{"formula": "Cs₂SiH₆", "sg": "Fm3̄m", "xc": "OFR2", "mean electron mass [electron masses]": 0.44}
{"formula": "Cu2MgSiSe2S2", "sg": "Fmm2", "case": "Zn on Cu's site, in the growth that favours it most", "xc": "r2SCAN with HSE06 band edges", "remark": "further charges may be stable", "formation energy with Fermi level at valence band top (charge +1) [eV]": -0.26, "formation energy with Fermi level at valence band top (charge -1) [eV]": 4.14}
{"formula": "Ba₅WN₅", "sg": "C2/m", "xc": "r2SCAN+rVV10", "electrons outside the atoms per formula unit": 0.32}
{"formula": "Rb₂PbNiCl₆", "sg": "Fm3̄m", "xc": "r2SCAN+U+rVV10", "mean electron mass [electron masses]": 4.20}
{"formula": "(001)-oriented LiInNb₃Cl₉ surface", "sg": "P1̄", "case": "terminated by In over Cl, from the bulk band edges", "xc": "HSE06", "surface electron affinity [eV]": 3.79}
{"formula": "Zr2O(AsO4)2", "sg": "C2/m", "case": "(20-1) surface, ending in O over O and As", "xc": "r2SCAN", "filled surface states above valence top [eV]": 0.41, "empty surface states below conduction bottom [eV]": 0.33, "tensile surface stress averaged over directions [N/m]": 1.3}
{"formula": "ZrSe₃ (zirconium triselenide)", "sg": "P2₁/m", "case": "(101̄) surface, terminated by a half layer of Se over Zr, a half layer of Se and Se, from the bulk band edges", "xc": "r2SCAN+rVV10", "surface electron affinity [eV]": 4.66}
{"formula": "Cs2TaSBr5", "sg": "I4mm", "xc": "rev-vdW-DF2", "mean electron mass [electron masses]": 1.31}
{"formula": "(112̄0)-oriented Ca₃Ir(CN)₃ surface", "sg": "P6₃/m", "case": "terminated by N (out of CN) over Ca (out of CaC), N, C (out of CaC), Ca, C (out of CN) and CaN", "xc": "r2SCAN", "surface energy [J/m²]": 0.70}
{"formula": "(CH₆N₃)(BF₄)", "sg": "R3m", "xc": "r2SCAN+rVV10", "electron mass (in the ab plane) [m_e]": 1.9, "electron mass (along c) [m_e]": 9.9}
{"formula": "Sc2Ti4Al3C3", "sg": "C2/c", "xc": "r2SCAN", "elastic constant (C11) [GPa]": 285, "elastic constant (C12) [GPa]": 69.0, "elastic constant (C13) [GPa]": 46.1, "elastic constant (C22) [GPa]": 282, "elastic constant (C23) [GPa]": 46.1, "elastic constant (C33) [GPa]": 263}
{"formula": "K₂SeBr₂F₄", "sg": "I4/mmm", "xc": "r2SCAN shifted to the HSE06 gap", "computed onset above band gap [eV]": 0.03, "onset of direct absorption at 10 per μm [eV]": 2.64, "direct absorption at 589 nm [per μm]": 0.00, "efficiency of an ideal solar cell 0.5 μm thick by direct absorption [%]": 9.8}